Calculations on Ag6Au5Ga (Immm) with r2SCAN yield an imaginary part of the dielectric constant due to interband transitions at 0.5 eV of 88, an imaginary part of the dielectric constant due to interband transitions at 0.75 eV of 30, an imaginary part of the dielectric constant due to interband transitions at 1 eV of 18, an imaginary part of the dielectric constant due to interband transitions at 1.25 eV of 12, an imaginary part of the dielectric constant due to interband transitions at 1.5 eV of 9.2 and an imaginary part of the dielectric constant due to interband transitions at 2 eV of 6.0.

Calculations on La2Pd4SnSi3 (P-4m2) with r2SCAN yield an imaginary part of the dielectric constant due to interband transitions at 0.5 eV of 50, an imaginary part of the dielectric constant due to interband transitions at 0.75 eV of 36, an imaginary part of the dielectric constant due to interband transitions at 1 eV of 26, an imaginary part of the dielectric constant due to interband transitions at 1.25 eV of 19, an imaginary part of the dielectric constant due to interband transitions at 1.5 eV of 14 and an imaginary part of the dielectric constant due to interband transitions at 2 eV of 14.

Calculations on Ta4Rh5Ir (P-1) with r2SCAN yield an imaginary part of the dielectric constant due to interband transitions at 3 eV of 23 and an imaginary part of the dielectric constant due to interband transitions at 5 eV of 15.

Calculations on AuNb2Te4 (P3m1) with r2SCAN+rVV10 yield an imaginary part of the dielectric constant due to interband transitions at 3 eV of 12 and an imaginary part of the dielectric constant due to interband transitions at 5 eV of 9.7.

Calculations on CaAg3In3 (Pmmn) with r2SCAN yield an imaginary part of the dielectric constant due to interband transitions at 0.5 eV of 120, an imaginary part of the dielectric constant due to interband transitions at 0.75 eV of 78, an imaginary part of the dielectric constant due to interband transitions at 1 eV of 51, an imaginary part of the dielectric constant due to interband transitions at 1.25 eV of 35, an imaginary part of the dielectric constant due to interband transitions at 1.5 eV of 25 and an imaginary part of the dielectric constant due to interband transitions at 2 eV of 15.

With r2SCAN, we obtain for Mn3Al (I4/mmm) an imaginary part of the dielectric constant due to interband transitions at 0.5 eV of 63, an imaginary part of the dielectric constant due to interband transitions at 0.75 eV of 47, an imaginary part of the dielectric constant due to interband transitions at 1 eV of 29, an imaginary part of the dielectric constant due to interband transitions at 1.25 eV of 22, an imaginary part of the dielectric constant due to interband transitions at 1.5 eV of 20 and an imaginary part of the dielectric constant due to interband transitions at 2 eV of 21.

Calculations on Ca6Pd5Au (Immm) with r2SCAN yield an imaginary part of the dielectric constant due to interband transitions at 3 eV of 4.9 and an imaginary part of the dielectric constant due to interband transitions at 5 eV of 3.5.

With r2SCAN, we obtain for La2IrPd (Amm2) an imaginary part of the dielectric constant due to interband transitions at 3 eV of 16 and an imaginary part of the dielectric constant due to interband transitions at 5 eV of 7.7.

Calculations on Ag4InBi (F-43m) with r2SCAN yield an imaginary part of the dielectric constant due to interband transitions at 0.5 eV of 108, an imaginary part of the dielectric constant due to interband transitions at 0.75 eV of 73, an imaginary part of the dielectric constant due to interband transitions at 1 eV of 36, an imaginary part of the dielectric constant due to interband transitions at 1.25 eV of 23, an imaginary part of the dielectric constant due to interband transitions at 1.5 eV of 18 and an imaginary part of the dielectric constant due to interband transitions at 2 eV of 22.

Calculations on Y2GaSnGe (Pmmn) with r2SCAN yield an imaginary part of the dielectric constant due to interband transitions at 3 eV of 15 and an imaginary part of the dielectric constant due to interband transitions at 5 eV of 9.4.

With r2SCAN, we obtain for Hf3Pd12Ag (P4/mmm) an imaginary part of the dielectric constant due to interband transitions at 0.5 eV of 26, an imaginary part of the dielectric constant due to interband transitions at 0.75 eV of 27, an imaginary part of the dielectric constant due to interband transitions at 1 eV of 16, an imaginary part of the dielectric constant due to interband transitions at 1.25 eV of 12, an imaginary part of the dielectric constant due to interband transitions at 1.5 eV of 13 and an imaginary part of the dielectric constant due to interband transitions at 2 eV of 30.

With r2SCAN, we obtain for CaHgGe (P63mc) an imaginary part of the dielectric constant due to interband transitions at 3 eV of 15 and an imaginary part of the dielectric constant due to interband transitions at 5 eV of 5.6.

With r2SCAN, we obtain for Sc6Ag5Bi (Immm) an imaginary part of the dielectric constant due to interband transitions at 3 eV of 10 and an imaginary part of the dielectric constant due to interband transitions at 5 eV of 5.7.

Calculations on Er5Si4 (Pnma) with r2SCAN yield an imaginary part of the dielectric constant due to interband transitions at 0.5 eV of 49, an imaginary part of the dielectric constant due to interband transitions at 0.75 eV of 23, an imaginary part of the dielectric constant due to interband transitions at 1 eV of 12, an imaginary part of the dielectric constant due to interband transitions at 1.25 eV of 12, an imaginary part of the dielectric constant due to interband transitions at 1.5 eV of 16 and an imaginary part of the dielectric constant due to interband transitions at 2 eV of 19.

With r2SCAN, we obtain for Fe3NiN (Pm-3m) an imaginary part of the dielectric constant due to interband transitions at 3 eV of 12 and an imaginary part of the dielectric constant due to interband transitions at 5 eV of 7.1.

Calculations on YAu6Ga2 (C2/m) with r2SCAN yield an imaginary part of the dielectric constant due to interband transitions at 0.5 eV of 104, an imaginary part of the dielectric constant due to interband transitions at 0.75 eV of 51, an imaginary part of the dielectric constant due to interband transitions at 1 eV of 45, an imaginary part of the dielectric constant due to interband transitions at 1.25 eV of 37, an imaginary part of the dielectric constant due to interband transitions at 1.5 eV of 27 and an imaginary part of the dielectric constant due to interband transitions at 2 eV of 18.

Calculations on Mn2TaSi (Fm-3m) with r2SCAN yield an imaginary part of the dielectric constant due to interband transitions at 3 eV of 32 and an imaginary part of the dielectric constant due to interband transitions at 5 eV of 12.

With r2SCAN, we obtain for TiTa3B8 (P6/mmm) an imaginary part of the dielectric constant due to interband transitions at 0.5 eV of 93, an imaginary part of the dielectric constant due to interband transitions at 0.75 eV of 41, an imaginary part of the dielectric constant due to interband transitions at 1 eV of 30, an imaginary part of the dielectric constant due to interband transitions at 1.25 eV of 24, an imaginary part of the dielectric constant due to interband transitions at 1.5 eV of 19 and an imaginary part of the dielectric constant due to interband transitions at 2 eV of 18.

Calculations on TaCo (P63/mmc) with r2SCAN yield an imaginary part of the dielectric constant due to interband transitions at 3 eV of 21 and an imaginary part of the dielectric constant due to interband transitions at 5 eV of 13.

With r2SCAN, we obtain for VNiPt (Pmmm) an imaginary part of the dielectric constant due to interband transitions at 0.5 eV of 48, an imaginary part of the dielectric constant due to interband transitions at 0.75 eV of 34, an imaginary part of the dielectric constant due to interband transitions at 1 eV of 38, an imaginary part of the dielectric constant due to interband transitions at 1.25 eV of 39, an imaginary part of the dielectric constant due to interband transitions at 1.5 eV of 37 and an imaginary part of the dielectric constant due to interband transitions at 2 eV of 43.

With r2SCAN, we obtain for Y4Al2O (I4/mmm) an imaginary part of the dielectric constant due to interband transitions at 3 eV of 7.4 and an imaginary part of the dielectric constant due to interband transitions at 5 eV of 6.0.

Calculations on La4Ni3Rh (Pmm2) with r2SCAN yield an imaginary part of the dielectric constant due to interband transitions at 0.5 eV of 45, an imaginary part of the dielectric constant due to interband transitions at 0.75 eV of 29, an imaginary part of the dielectric constant due to interband transitions at 1 eV of 26, an imaginary part of the dielectric constant due to interband transitions at 1.25 eV of 26, an imaginary part of the dielectric constant due to interband transitions at 1.5 eV of 26 and an imaginary part of the dielectric constant due to interband transitions at 2 eV of 24.

With r2SCAN, we obtain for La2MgAl (P4/mmm) an imaginary part of the dielectric constant due to interband transitions at 3 eV of 12 and an imaginary part of the dielectric constant due to interband transitions at 5 eV of 3.6.

Calculations on SrAu10Al2 (Fmmm) with r2SCAN yield an imaginary part of the dielectric constant due to interband transitions at 3 eV of 6.4 and an imaginary part of the dielectric constant due to interband transitions at 5 eV of 4.9.